DFT results

* orthorhombic WAl4 (Cmmm): DFT-PBEsol unit-cell volume (10 atoms) 176.3 Å³
* orthorhombic TaW3Mo (Fmm2): DFT-HSE06 cell volume (20 atoms) 322.0 Å³
* triclinic ordered AgBTe0.25S0.25Se1.5 (P1): PET-OMAD-S (machine-learned potential) volume of the conventional unit cell (16 atoms) 298.4 Å³, volume per atom 18.65 Å³
* orthorhombic Li4Mn4PAs3 (Amm2): DFT-PBEsol volume of the conventional unit cell 336.9 Å³, number of formula units Z 2, volume per atom 14.04 Å³
* orthorhombic SrCaNi2C2 (Fmmm): DFT-r2SCAN volume of the conventional unit cell 806.3 Å³, number of formula units Z 8, volume per atom 16.80 Å³
* orthorhombic Y2NiSi (Amm2): DFT-HSE06 conventional cell volume 171.0 Å³, number of formula units Z 2, volume per atom 21.37 Å³
* argyrodite-type Ag7AsS6: DFT-r2SCAN volume of the conventional unit cell (56 atoms) 1161 Å³, volume per atom 20.73 Å³
* cubic NaBa2AlO4 (P213): DFT-r2SCAN unit cell volume (Z = 4) 528.3 Å³
* monoclinic HgPb2SnS4 (C2/m): PET-OMat-S (machine-learned potential) cell volume (Z = 2) 406.2 Å³
* Fr3TiTe3 (C2/m): r²SCAN+rVV10 volume of the conventional unit cell (28 atoms) 1298 Å³
* Sr2Ni6Sn (C2/m): DFT-HSE06 conventional cell volume (18 atoms) 301.5 Å³
* Tl3In2I5 (C2/m): DFT-HSE06 cell volume (Z = 2) 886.9 Å³
* triclinic ordered CuTe0.375Se0.125S0.5 (P1): PET-OMAD-S (machine-learned potential) cell volume (16 atoms) 306.4 Å³, volume per atom 19.15 Å³
* monoclinic C9H3F2NO2S (C2/c): HSE06+D3(BJ) cell volume 1722 Å³, number of atoms in the cell 144
* tetragonal BeHgSi2As4 (I-4): DFT-HSE06 unit cell volume 340.2 Å³, number of formula units Z 2
* monoclinic La6As2SbBi2P (C2/m): MACE-MPA-0 (machine-learned potential) cell volume V 781.3 Å³, number of formula units Z 2, volume per atom 32.55 Å³
* hexagonal ordered Na0.5Li0.5O (P63/mmc): SevenNet-0 (machine-learned potential) unit cell volume (8 atoms) 85.91 Å³
* monoclinic TiO (C2/m): DFT (LDA) conventional cell volume (Z = 10) 203.2 Å³
* orthorhombic SrSb2O2(CO3)2 (Ccc2): DFT-r2SCAN volume of the conventional unit cell 693.2 Å³, number of atoms in the cell 52
* cubic Fr2KLaCl6 (Fm-3m): r²SCAN+rVV10 conventional cell volume 1475 Å³, number of atoms in the cell 40
* cubic ZrCoBi (F-43m): DFT-r2SCAN unit-cell volume 236.5 Å³, number of atoms in the cell 12
* tetragonal V5W2Al (I4/mmm): DFT-r2SCAN unit-cell volume 225.0 Å³, number of formula units Z 2, volume per atom 14.06 Å³
* cubic HgF2 (Fm-3m): PET-MAD-S 1.6 (machine-learned potential) unit-cell volume 170.9 Å³, number of atoms in the cell 12
* orthorhombic VCu5 (Cmmm): DFT-PBEsol unit cell volume 142.5 Å³, number of atoms in the cell 12